Simulation summary

r²SCAN gives La2RuGa2 (C2/m) a plasma frequency ωp of 1.94 eV, a r.m.s. Fermi speed of 2.73 ×10⁵ m/s, a ρ·λ of 38.6 ×10⁻¹⁶ Ω m², a plasma frequency along the direction where it is lowest of 1.79 eV, a ħω_p (max) of 2.15 eV and a resistivity–mean free path product along the best axis of 34.9 ×10⁻¹⁶ Ω m².